First-principles data

When monoclinic Sb<sub>2</sub>Se<sub>2</sub>Te (#8) is calculated with HSE06+D3(BJ), the volume of the unit cell is 269.6 Å³ and the number of formula units Z is 2.
When tetragonal Ge<sub>2</sub>O<sub>6</sub>SiZr (#123) is calculated with DFT-r2SCAN, the unit-cell volume is 117.5 Å³ and the number of formula units Z is 1.